Formula  Symmetry  Case  Functional  Remark  Result
Ca2Au6Ga  P-3m1  -  r²SCAN  -  bulk elastic modulus 94 GPa
post-aragonite BaCO3  -  Cl-for-O substitution, 4e Wyckoff site, (x, y, z) = (0.25, 0.55, 0.63)  r2SCAN with HSE06 band edges  further charges may be stable  emission linewidth at 300 K for hole capture by the 0 charge state 1.03 eV
Ag2MgTeSe4  Imma  -  HSE06  -  calculated E_g 0.0 eV
ZrNH  F-43m  -  PET-OMAD-S (machine-learned potential)  -  frequency of the lowest Γ-point optical mode (negative values denote imaginary frequencies) 399.9 1/cm
Hf4S5  Cm  without spin polarization  r2SCAN+rVV10  -  mass per unit volume 8.78 g cm⁻³; cohesive energy 6.44 eV/atom; Fermi-level density of states 0.324 per eV per atom
K4SnO4  P-1  -  r²SCAN  -  shear modulus of elasticity 16 GPa; Young's modulus E 41 GPa
cubic Ir(111)/ilmenite-type CaSnO3(0001) contact  -  -  r2SCAN+rVV10 with HSE06 band edges  this method failed a lab check: a barrier's change between two metals on one substrate  Schottky barrier Φ_n 2.90 eV; Schottky barrier Φ_p 1.90 eV
AlB2-type NbB2  P6/mmm  -  r²SCAN  -  volume per atom 9 Å³ per atom
VRuRhGa  F-43m  -  r²SCAN  -  intraband plasma frequency 2.13 eV; root-mean-square Fermi velocity 1.62 ×10⁵ m/s; product of electrical resistivity ρ and carrier mean free path λ 18.5 ×10⁻¹⁶ Ω m²; current spin polarization 85 %
CaAcBiTe  R3m  -  r2SCAN+rVV10  -  energy separation between the two highest valence bands 0.00 eV
CaMg5Bi4  P-3m1  temperature: 300  Boltzmann equation in the hybrid HSE06  -  HSE06-BTE ⟨κ_l⟩ at 300 K 1.23 W/mK; phonon thermal conductivity κ_ph in the direction where it is lowest, from the Boltzmann equation with HSE06 at 300 K 1.21 W/mK; lattice thermal conductivity anisotropy ratio κ_max/κ_min at 300 K (BTE, HSE06) 1.05; average phonon linewidth-to-frequency ratio at 300 K from the Boltzmann transport equation with HSE06 6.08 %; coherence fraction κ_C/κ_L at 300 K (HSE06, BTE) 10.70 %
SrPbTiSnS6  P21/m  -  r²SCAN  -  magnetization M 0.0 μB/atom
double perovskite Ba2EuNbO6  Fm-3m  -  HSE06  -  high-frequency dielectric constant ε_∞ 4.29; refractive index n 2.07; birefringence Δn 0.000; sub-gap reflectivity R 0.122; optical polarizability 19.4 Å³ per formula unit
Bi6MgO8(SO4)2  C2  -  HSE06  -  calculated E_g^dir 4.32 eV; calculated E_g^SOC 3.98 eV; calculated lowest direct energy gap with spin–orbit effects 3.99 eV
ordered Cs0.5K0.5LiTe  P4mm  -  r2SCAN+rVV10  -  energy separation between the two highest valence bands 0.00 eV
Li3RhO4  C2/m  -  r²SCAN  -  avg. spin mag. moment per Rh (own + induced) 2 μ_B